1. CaYMgSi2 (Pnma): r2SCAN magnetic moment 0.00 μB/formula unit
2. Cu2BeHfTe4 (P-42m, no. 111): HSE06 magnetic moment 0.00 μB/formula unit